Calculated properties

| Formula | Space group | Case | Method | Constant-volume heat capacity [MJ/(m³ K)] |
|---|---|---|---|---|
| AgSc(SeO4)2 | C2/m, #12 | at T = 300 K | DFT (r2SCAN) | 2.10 |
| MgSO4·H2O | C2/c | at 300 K | DFT (r2SCAN) | 2.33 |